## V3Rh [Pm-3n]
LDA results
cell volume (Z = 2): 102.7 Å³

## Y2N [R-3m]
rev-vdW-DF2 results
unit cell volume (hexagonal axes): 185.7 Å³
number of atoms in the cell: 9
volume per atom: 20.63 Å³

## Ti9O17 [P-1]
r2SCAN+U results
volume of the unit cell: 551.7 Å³
number of atoms in the cell: 52

## Cu2HfWO6 [R-3]
PET-MAD-S 1.6 (machine-learned potential) results
cell volume (hexagonal axes): 333.4 Å³
number of atoms in the cell: 30

## ordered Sn0.5Si0.5O2 [C2]
MACE-MPA-0 (machine-learned potential) results
cell volume V (24 atoms): 470.6 Å³
volume per atom: 19.61 Å³

## NaGaIn2Cl6 [R-3]
r²SCAN results
unit cell volume (hexagonal axes): 779.8 Å³
number of formula units Z: 3

## CuCr5Se8 [F-43m]
r²SCAN results
cell volume (Z = 4): 1154 Å³

## Lu4CGa2 [I4/mmm]
vdW-DF-cx results
cell volume V: 301.7 Å³
number of formula units Z: 2

## NiAuIn [P3m1]
LDA results
volume of the conventional unit cell: 92.54 Å³
number of formula units Z: 2

## Au3In [I4/mmm]
r²SCAN results
unit cell volume (8 atoms): 147.0 Å³
volume per atom: 18.37 Å³

## BaRhSn [P4/nmm]
r²SCAN results
unit-cell volume: 175.5 Å³
number of atoms in the cell: 6

## thortveitite-type In2Si2O7
PBEsol results
volume of the unit cell: 265.2 Å³
number of atoms in the cell: 22